Calculated properties

At the rVV10 level, fluorite CdF2 (Fm-3m) shows a longitudinal speed of sound of 4.82 km/s, a transverse speed of sound of 2.19 km/s and a Debye temperature of 302 K. Experimentally, it has a longitudinal speed of sound of 4.838 km/s (fluorite, 295 K, Hill average of single-crystal constants, ultrasonic pulse), a transverse speed of sound of 2.274 km/s (fluorite, 295 K, Hill average of single-crystal constants, ultrasonic pulse) and a Debye temperature of 328 K. At the RPBE level, spinel MnCr2S4 (Fd-3m) shows a longitudinal speed of sound of 5.73 km/s, a transverse speed of sound of 3.04 km/s and a Debye temperature of 378 K. At the r2SCAN+rVV10 level, amorphous Si56Al24B20 oxynitride with 49% N (remark: a learned potential made the glass) shows a longitudinal speed of sound of 7.91 km/s and a transverse speed of sound of 4.55 km/s.